First-principles data

Cd2Fe2O5 in Ima2
functional: r2SCAN+rVV10
net moment per formula unit: 0.00 μB

CoAg5 in Cmmm
functional: DFT-PBEsol
remark: not the ground state
magnetic moment per formula unit: 1.58 μB